Simulation summary

We ran HSE12s on Hg4Se3Te [Amm2] and found that its cell volume V (16 atoms) is 493.3 Å³.
We ran DFT (PBEsol) on CaZnSnSe4 [Aem2] and found that its unit cell volume (28 atoms) is 760.5 Å³.